Within r2SCAN with HSE06 band edges, Se on Sb's site in PtSiSb (Pbca) (in the growth that favours it most) is found to have a formation energy ΔEf with the Fermi level at the center of the bandgap of 0.75 eV.

Within r2SCAN+rVV10 with HSE06 band edges, a N-on-Se substitution (N_Se) in Ba2TeSe2 (I4/mmm) (in the growth that favours it most) is found to have a formation energy ΔEf with the Fermi level at the center of the bandgap of 3.82 eV.

V on As's site in Ga2Al2As2O9 (Pbam) (in the growth that favours it most) was studied in r2SCAN with HSE06 band edges, where its formation energy ΔEf with the Fermi level at the center of the bandgap equals 2.05 eV.

Within r2SCAN+rVV10 with HSE06 band edges, a S-on-O substitution (S_O) in C12H6Li2O4 (P21/c) (site 4e at 0.08 0.04 0.69, in equilibrium with the phases into which the crystal would decompose) is found to have a formation energy ΔEf with the Fermi level at the center of the bandgap of 1.02 eV.

Within r2SCAN with HSE06 band edges, a F-on-O substitution (F_O) in monazite-type SrSeO4 (site 4e at 0.33 0.61 0.02, in equilibrium with the phases into which the crystal would decompose) is found to have a formation energy ΔEf with the Fermi level at the center of the bandgap of 1.07 eV.

Within r2SCAN+rVV10 with HSE06 band edges, K on Rb's site in RbKS (Pnma) (in the growth that favours it most) is found to have a formation energy ΔEf with the Fermi level at the center of the bandgap of 0.02 eV.

A N-on-O substitution (N_O) in 2H-AlAgO2 (in equilibrium with the phases into which the crystal would decompose) was studied in r2SCAN with HSE06 band edges, where its formation energy ΔEf with the Fermi level at the center of the bandgap equals 5.02 eV.

S on the Cd site (S_Cd) in Cd3Se2S (Cc) (site 4a at 0.02 0.42 0.01, in the growth that favours it most) was studied in r2SCAN+rVV10 with HSE06 band edges, where its formation energy ΔEf with the Fermi level at the center of the bandgap equals 2.21 eV.

Se on the Cd site (Se_Cd) in Cd4SeS3 (R3m) (site 3a at 0 0 0.5, in the growth that favours it most) was studied in r2SCAN+rVV10 with HSE06 band edges (remark: further charges may be stable), where its formation energy ΔEf with the Fermi level at the center of the bandgap equals 1.81 eV.

Within r2SCAN+rVV10 with HSE06 band edges, a Ba-on-K substitution (Ba_K) in NbCu2KSe4 (Ama2) (in the growth that favours it most) (remark: further charges may be stable) is found to have a formation energy ΔEf with the Fermi level at the center of the bandgap of 0.51 eV.

A Zn-on-Cu substitution (Zn_Cu) in CuKS (Pnma) (in the growth that favours it most) was studied in r2SCAN+rVV10 with HSE06 band edges, where its formation energy ΔEf with the Fermi level at the center of the bandgap equals 1.77 eV.

A missing Ba atom (v_Ba) in BaB2Se4 (Cccm) (in the growth that favours it most) was studied in r2SCAN+rVV10 with HSE06 band edges, where its formation energy ΔEf with the Fermi level at the center of the bandgap equals 0.97 eV.